DFT results

1. Au<sub>5</sub>Mg<sub>3</sub> (Cmmm): r²SCAN shear modulus G 26.9 GPa, elastic modulus (E) 74.3 GPa, Poisson ratio 0.38, crystallographic density D<sub>x</sub> 12.6 g/cm³, bulk modulus of elasticity 106 GPa, universal anisotropy index (5G_V/G<sub>R</sub> + K<sub>V</sub>/K<sub>R</sub> − 6) 1.8
2. C6H4HgN4S2 (C2/c): r²SCAN+rVV10 shear modulus G 8.1 GPa, elastic modulus (E) 20.7 GPa, Poisson ratio 0.27, crystallographic density D<sub>x</sub> 2.93 g/cm³, bulk modulus of elasticity 14.8 GPa, universal anisotropy index (5G_V/G<sub>R</sub> + K<sub>V</sub>/K<sub>R</sub> − 6) 1.2